* RuSe2 (#205), Cl dopant on a Se site (Cl_Se): r2SCAN with HSE06 band edges unpaired electrons (charge +1) 0.00, unpaired electrons (charge 0) 1
* Zn3InGaO6 (R3m), Ga vacancy: r2SCAN with HSE06 band edges unpaired electrons (charge -2) 1, unpaired electrons (charge -3) 0.00
* Au2CsF7 (#15), S dopant on a F site (S_F), Wyck. 4e, frac. coords [0, 0.68, 0.25]: r2SCAN with HSE06 band edges unpaired electrons (charge +1) 0.00, unpaired electrons (charge 0) 1, unpaired electrons (charge -1) 0.00
* Nb2Bi2SrO9 (#36), N dopant on an O site (N_O), 8b site (0.08, 0.48, 0.2): r2SCAN with HSE06 band edges (remark: further charges may be stable) unpaired electrons (charge +3) 2, unpaired electrons (charge -1) 0.00
* La3Ba4F17 (#1), Mg dopant on a La site (Mg_La), at (0.34, 0.21, 0.91), Wyckoff 1a: r2SCAN with HSE06 band edges unpaired electrons (charge +1) 0.00, unpaired electrons (charge 0) 1, unpaired electrons (charge -1) 0.00
* pyrochlore Hf2La2O7 (#227), Nb dopant on a Hf site (Nb_Hf): r2SCAN with HSE06 band edges (remark: further charges may be stable) unpaired electrons (charge +1) 0.00, unpaired electrons (charge 0) 1, unpaired electrons (charge -2) 1
* Ba2SrWO6 (C2/m), Mn on W's site: r2SCAN with HSE06 band edges unpaired electrons (charge +1) 4, unpaired electrons (charge -2) 3
* Pb6B10O21 (P-1), Ge on B's site, site 2i at 0.44 0.57 0.8: r2SCAN with HSE06 band edges unpaired electrons (charge +1) 0.00, unpaired electrons (charge -1) 0.00, unpaired electrons (charge -2) 1, unpaired electrons (charge -3) 0.00